Calculated properties

Co₂PtCu₃ (Amm2)
functional: SevenNet-0 (machine-learned potential)
Debye temperature from elastic constants: 295.5 K

CeScBr₅ (P2₁/m)
functional: r2SCAN+rVV10
Bader partial charge averaged over Ce sites: 1.78 e
Bader partial charge averaged over Sc sites: 1.75 e
Bader partial charge averaged over Br sites: -0.71 e